DFT results

Q: What does DFT (r2SCAN) give for Sr2Au3InGe4 in P-4m2 (remark: metallic, and in good metals electrons carry most of the heat)?
A: The longitudinal sound speed is 3.47 km/s, the transverse sound speed is 1.63 km/s, the mean sound speed is 1.84 km/s, the Debye temperature is 195 K and the minimum lattice thermal conductivity is 0.48 W/(m K).

Task: estimate the DFT (r2SCAN) result for Ge2 Pd2 Y1 in P4/nmm (remark: metallic, and in good metals electrons carry most of the heat).
Answer: longitudinal sound speed 4.44 km/s, transverse sound speed 1.77 km/s, mean sound speed 2.00 km/s, Debye temperature 226 K and minimum lattice thermal conductivity 0.64 W/(m K)